First-principles data

At the GGA-PBEsol level, InSb in Pmmn shows a cell volume V of 107.3 Å³ and a number of atoms in the cell of 4.
At the GGA-PBEsol level, Hf3Pt in Pm-3n shows a cell volume V (Z = 2) of 151.9 Å³.
According to GGA-PBEsol, AsBO4 in F-43m has a cell volume V of 373.5 Å³ and a number of atoms in the cell of 24.
At the GGA-PBEsol level, MgZr2As2 in P4/mbm shows a cell volume V of 189.0 Å³ and a number of atoms in the cell of 10.
At the GGA-PBEsol level, CoFeO2 in P-3m1 shows a cell volume V of 111.6 Å³ and a number of formula units Z of 3.
According to GGA-PBEsol, SrTa2O6 in P4/mmm has a cell volume V (Z = 1) of 122.7 Å³.
According to GGA-PBEsol, Hg2La in P6/mmm has a cell volume V (3 atoms) of 75.90 Å³.
According to LDA, V4Cr in R-3m has a cell volume V (hexagonal axes) of 182.1 Å³, a number of atoms in the cell of 15 and a volume per atom of 12.14 Å³.
At the r²SCAN level, Cs2ReF2I4 in I4/mmm (remark: doubtful) shows a cell volume V of 720.9 Å³ and a number of atoms in the cell of 18.
At the SevenNet-l3i5 (machine-learned potential) level, AlCoMnNi in P4mm shows a cell volume V of 46.63 Å³, a number of formula units Z of 1 and a volume per atom of 11.66 Å³.
At the r2SCAN+SOC level, AgGa2Zr in P4/mmm shows a cell volume V (Z = 1) of 70.00 Å³.
According to GGA-PBEsol, IrP2 in P21/c has a cell volume V (Z = 4) of 180.9 Å³.
According to LDA, AgCuLiS2 in I-4m2 has a cell volume V (10 atoms) of 150.8 Å³.
At the r2SCAN+rVV10 level, AlF6MgNO in Ima2 shows a cell volume V (40 atoms) of 490.8 Å³.
According to r²SCAN, NScZn in P3 has a cell volume V (72 atoms) of 902.2 Å³ and a volume per atom of 12.53 Å³.
According to SevenNet-l3i5 (machine-learned potential), MgO4Se in Cmcm has a cell volume V of 306.9 Å³, a number of formula units Z of 4 and a volume per atom of 12.79 Å³.
According to r²SCAN, B4ReTc in Pmm2 has a cell volume V (Z = 1) of 54.54 Å³ and a volume per atom of 9.090 Å³.
According to r2SCAN+rVV10, CoF4Se2Y2 in P-3m1 has a cell volume V (9 atoms) of 135.0 Å³ and a volume per atom of 15.00 Å³.
According to r²SCAN, half-Heusler RuTeZr has a cell volume V of 249.3 Å³, a number of formula units Z of 4 and a volume per atom of 20.78 Å³.
At the r2SCAN+rVV10 level, BrCl4PuTl2 in R-3m shows a cell volume V (hexagonal axes, 24 atoms) of 733.0 Å³.
According to rVV10, Br in Cmce has a cell volume V of 247.5 Å³ and a number of atoms in the cell of 8.
At the r2SCAN+rVV10 level, Ba2Br2Cu3O4 in P4/mmm shows a cell volume V of 231.0 Å³ and a number of formula units Z of 1.
According to HSE06+D3, InLiTe2 in I-42d has a cell volume V (16 atoms) of 492.8 Å³.
At the GGA-PBEsol level, ReRuV2 in Fm-3m shows a cell volume V (16 atoms) of 213.6 Å³.